Simulation summary

According to HSE06, disodium chromate (Cmcm) has a Δn at 193 nm (HSE06 bands) of 0.235 and a HSE06 refractive index at 193 nm of 2.24.
At the HSE06 level, zinc blende ZnSe (F4̄3m) shows a HSE06 Fermi surface complexity factor for electrons of 0.9, a HSE06 electron effective mass along the lightest direction of 0.14 mₑ, an effective mass m* of electrons along the axis of largest mass from the HSE06 hybrid functional of 0.14 mₑ, an assured N_v*K* for electrons (HSE06) of 0.9, an assured conduction-band density of states effective mass at the HSE06 level of 0.14 mₑ and a minimum vertical separation between the two lowest conduction bands near the CBM (HSE06, up to 5 eV) of 4.36 eV.
At the r2SCAN level, InAu₅F₈ (R3̄m) (remark: doubtful) shows an a-axis length of 5.887 Å.
At the r2SCAN level, Pd5InSe (P4/mmm) shows a calculated E_g of 0.0 eV.